Calculated properties

Within r²SCAN, Nb2Ru5Si (space group Pbam) is found to have a reflectivity (450 nm) of 61 %, a reflectivity (550 nm) of 57 %, a reflectivity (633 nm) of 54 % and a reflectivity (650 nm) of 54 %.

TaPd2Ag (space group P4/mmm) was studied in r²SCAN, where its ε$_2$^inter(3 eV) equals 14 and its ε$_2$^inter(5 eV) equals 7.6.

monoclinic Ba$_4$Pd$_2$PtO$_{10}$ (space group P2$_1$/c) was studied in HSE, where its theoretical band-gap energy equals 2.34 eV.

CdAl4As4Se (space group R3m) (at 600 K) was studied in r²SCAN, where its ω at 50% κ$_{ph}$ accumulation (100 nm grains) equals 92 cm^-1 and its ω at 90% κ$_{ph}$ accumulation (100 nm grains) equals 140 cm^-1.